| compound | symmetry | theory | n_∞ | high-frequency dielectric constant ε_∞ | RI at 589 nm | birefringence Δn at long wavelengths | birefringence at 589 nm | photon energy at which the direct absorption coefficient reaches 1 μm⁻¹ [eV] |
|---|---|---|---|---|---|---|---|---|
| K3CeU2Te6 | C2/m | r2SCAN+rVV10 shifted to the HSE06 gap | 2.57 | 6.62 | 2.36 | 0.376 | 0.168 | 1.35 |
| Rb₄Ce₃US₈ | #166 | r2SCAN+rVV10 shifted to the HSE06 gap | 2.29 | 5.25 | 2.09 | 0.265 | 0.071 | 1.04 |